Formula & Space group & Case & Method & Remark & Result \\
\hline
Ge1 Se3 & P2_1/m & - & r²SCAN+rVV10 & - & cell volume per atom 24.7 A^3/atom \\
Cl8 K1 Pb2 Sc1 & P2/m & - & r²SCAN+rVV10 & - & effective electron mass at 4° to the a direction 0.99 m_e; electron effective mass me* at 4° from the (001) normal 1.2 m_e; me* along b 2.6 m_e \\
Cs3 Hf2 O6 Tl1 & Ama2 & - & r2SCAN & - & bulk modulus K 35 GPa \\
Ba4 Fe3 O10 & I4/mmm & - & r²SCAN+U & - & shear modulus 65.3 GPa; Young's modulus 166 GPa; Poisson ratio 0.27; volumetric mass density 6.34 g/cm3; bulk modulus −V(∂P/∂V) 121 GPa; universal anisotropic index 0.25 \\
Ag2 Cu1 Ga1 Zn1 & Imm2 & - & r2SCAN & - & formation enthalpy 0.00 eV atom⁻¹ \\
Al13 Fe2 & P-1 & - & r2SCAN & - & elastic constant C11 185 GPa; elastic constant C12 56.2 GPa; elastic constant C13 65.6 GPa; elastic constant C22 170 GPa; elastic constant C23 73.0 GPa; elastic constant C33 156 GPa \\
SrSc2F8 & C2/m & at 300 K & r2SCAN & - & frequency at 50% cumulative lattice thermal conductivity 89 cm⁻¹; frequency at 90% cumulative lattice thermal conductivity 300 cm⁻¹ \\
Br1 C1 Gd1 & C2/m & - & r²SCAN+rVV10 & metallic, and in good metals electrons carry most of the heat & bulk/shear modulus ratio 1.86; longitudinal sound velocity 3.00 km s⁻¹; transverse acoustic velocity 1.68 km s⁻¹; Debye velocity 1.87 km s⁻¹; T_Debye 199 K; minimum lattice thermal conductivity 0.45 W/m-K \\
Au2SiS3 & Cmc21 & - & rVV10 & - & min. optical phonon freq. at Γ (imag. as negative) 34.22 cm⁻¹ \\
LiPbInCl6 & P-31c & - & r²SCAN+rVV10 & - & energy spacing of the two uppermost valence bands 0.36 eV \\
Cl6 Cs1 Li1 Pt1 & P312 & - & HSE06 & - & calculated energy band gap 3.53 eV \\
Si0.77B0.18C0.05 glass (density 2.479 g/cm³) & - & - & r²SCAN+rVV10 & a learned potential made the glass; this method failed its lab check; its conductivities tend to be low & harmonic (Allen-Feldman) thermal conductivity at 600 K 0.819 W/m-K \\
Cu3 In4 & R-3m & - & PBEsol & - & density of states within about 0.2 eV of the Fermi energy 0.324 states/eV per atom \\
N1 Zr3(11-21) & P6_322 & - & r2SCAN & - & γ_surf 1.91 J/m^2 \\
Sr3Y2PuN6 & C2/m & - & HSE06 & - & calculated direct band gap 1.60 eV \\
Cd5 Se6 Zn1 & P3m1 & neutral Zn_{Se} center (site 5 of 6), 36-atom cell & r2SCAN & - & average outward displacement of the defect's nearest neighbors 0.024 Å; maximum atomic displacement in the host lattice 0.200 Å \\